{"formula": "rhombohedral PbSnTe2", "sg": "R-3m", "xc": "r2SCAN+rVV10", "B_0 [GPa]": 46}
{"formula": "trigonal CaMg2PAs", "sg": "P3m1", "xc": "HSE06", "B_0 [GPa]": 58}
{"formula": "monoclinic Nd2CuGe2O8", "sg": "Cm", "xc": "r²SCAN", "B_0 [GPa]": 103}
{"formula": "orthorhombic Ti2C", "sg": "Pnma", "xc": "r²SCAN", "B_0 [GPa]": 167}
{"formula": "cubic Zr3Al2N", "sg": "P4_132", "xc": "r²SCAN", "B_0 [GPa]": 149}
{"formula": "MgSe2", "sg": "C2/c", "xc": "GGA-PBEsol", "B_0 [GPa]": 43}
{"formula": "trigonal Cd3Zn5S6Se2", "sg": "P3m1", "xc": "GGA-PBEsol", "B_0 [GPa]": 67}
{"formula": "tetragonal Mn5SbTe2", "sg": "I4/mmm", "xc": "rVV10", "B_0 [GPa]": 56}
{"formula": "Ba3Ti2NbO9", "sg": "P-3m1", "xc": "r2SCAN+U", "B_0 [GPa]": 172}
{"formula": "hexagonal ZnTiO3", "xc": "r2SCAN+U", "B_0 [GPa]": 194}
{"formula": "rhombohedral Al2CS", "sg": "R-3m", "xc": "r²SCAN", "B_0 [GPa]": 43}
{"formula": "tetragonal Ti2ON", "sg": "P4/mmm", "xc": "r²SCAN", "B_0 [GPa]": 255}
{"formula": "orthorhombic BaPd2Zn5", "sg": "Immm", "xc": "r²SCAN", "B_0 [GPa]": 48}
{"formula": "monoclinic In3AlSbPAs2", "sg": "Cm", "xc": "GGA-PBEsol", "B_0 [GPa]": 57}
{"formula": "orthorhombic ZrRhPtAu", "sg": "Pmmm", "xc": "GGA-PBEsol", "B_0 [GPa]": 224}
{"formula": "rhombohedral La2SeCl2", "sg": "R-3m", "xc": "r2SCAN+D4", "B_0 [GPa]": 25}
{"formula": "tetragonal Al2BP2As", "sg": "I-4m2", "xc": "r²SCAN", "B_0 [GPa]": 100}
{"formula": "orthorhombic YbNiC2", "sg": "Amm2", "xc": "r²SCAN", "B_0 [GPa]": 141}
{"formula": "BaHfSi2O7", "sg": "C2", "xc": "r²SCAN", "B_0 [GPa]": 137}
{"formula": "Ta4Os", "sg": "I4/m", "xc": "PET-OMat-S (machine-learned potential)", "B_0 [GPa]": 228}
{"formula": "rhombohedral DyInSe2", "sg": "R-3m", "xc": "SevenNet-0 (machine-learned potential)", "B_0 [GPa]": 39}
{"formula": "tetragonal Al4CON2", "sg": "I-42m", "xc": "r²SCAN", "B_0 [GPa]": 187}
{"formula": "cubic RbZn13", "sg": "Fm-3c", "xc": "r²SCAN", "B_0 [GPa]": 75}
{"formula": "tetragonal Sr5Al2Bi", "sg": "I4/mcm", "xc": "r²SCAN", "B_0 [GPa]": 26}
{"formula": "rhombohedral YAuAl4Si2", "sg": "R-3m", "xc": "r²SCAN", "B_0 [GPa]": 95}
{"formula": "H-phase Ti2CS", "xc": "r²SCAN", "B_0 [GPa]": 189, "lab value": "bulk modulus = 191 GPa (MAX phase)"}
{"formula": "orthorhombic Ti2TaSi6", "sg": "C222", "xc": "r²SCAN", "B_0 [GPa]": 167}
{"formula": "rhombohedral Sc3Hf5P8", "sg": "R-3m", "xc": "r²SCAN", "B_0 [GPa]": 132}
{"formula": "rock-salt LaTe", "sg": "Fm-3m", "xc": "LAK", "B_0 [GPa]": 52, "lab value": "bulk modulus = 60.6 GPa"}
{"formula": "ScInNb2O8", "sg": "P2", "xc": "GGA-PBEsol", "B_0 [GPa]": 173}
{"formula": "trigonal K2SnAs2S6", "sg": "P-3", "xc": "r2SCAN+rVV10", "B_0 [GPa]": 35}
{"formula": "monoclinic Na2TeO3", "sg": "P2_1/c", "xc": "r²SCAN", "B_0 [GPa]": 40}